First-principles data

formula & space group & case & theory & result \\
\hline
ScMgIn & P6$_3$/mmc, hexagonal & - & DFT-r2SCAN & energy above the convex hull 4 meV/atom; cohesive energy 3.10 eV atom⁻¹; DOS(E$_F$) 0.67 per eV per atom; bare Sommerfeld coefficient 4.71 mJ/(mol K²); density 4.58 g/cm³ \\
RuPt & P4/mmm & - & DFT-r2SCAN & mean linear expansion coefficient α at room temperature 8.286 10⁻⁶/K; thermodynamic Grüneisen parameter γ$_{th}$ at room temperature 2.673; isobaric heat capacity at room temperature 50.54 J/(mol K); entropy at 298.15 K 71.04 J/(mol K) \\
ZrAg$_2$Zn$_3$ & P4/mmm, tetragonal & - & DFT-r2SCAN & energy above the convex hull 79 meV/atom; cohesive energy 2.78 eV atom⁻¹; DOS(E$_F$) 0.39 per eV per atom; bare Sommerfeld coefficient 5.52 mJ/(mol K²); density 8.47 g/cm³ \\
BaZr$_2$F$_{10}$ & C2/c, monoclinic & - & DFT-r2SCAN & molar heat capacity at constant volume at 50 K 72 J/(mol K); molar heat capacity at constant volume at 100 K 147 J/(mol K); molar heat capacity at constant volume at 200 K 234 J/(mol K); molar heat capacity at constant volume at 298 K 274 J/(mol K); molar heat capacity at constant volume at 600 K 309 J/(mol K); molar heat capacity at constant volume at 1000 K 318 J/(mol K) \\
Sr$_2$Ag$_2$Zn & C2/m, monoclinic & - & DFT-r2SCAN & energy above the convex hull 9 meV/atom; cohesive energy 2.43 eV atom⁻¹; DOS(E$_F$) 0.46 per eV per atom; bare Sommerfeld coefficient 5.35 mJ/(mol K²); density 5.51 g/cm³ \\
HfMoS$_3$Te & P3m1, trigonal & at p = 2 GPa & PBEsol+DMFT & electronic heat capacity coefficient 7.698 mJ/(mol K²) \\
La$_3$Au$_4$Ga$_2$ & C2/m, monoclinic & - & DFT-r2SCAN & energy above the convex hull 17 meV/atom; cohesive energy 4.34 eV atom⁻¹; DOS(E$_F$) 0.72 per eV per atom; bare Sommerfeld coefficient 15.39 mJ/(mol K²); density 10.47 g/cm³; SOC-corrected formation energy -0.907 eV atom⁻¹ \\
ScTiIr$_2$ & P4/mmm, tetragonal & - & DFT-r2SCAN & energy above the convex hull 13 meV/atom; cohesive energy 6.77 eV atom⁻¹; DOS(E$_F$) 0.49 per eV per atom; bare Sommerfeld coefficient 4.60 mJ/(mol K²); density 12.54 g/cm³; SOC-corrected formation energy -1.016 eV atom⁻¹ \\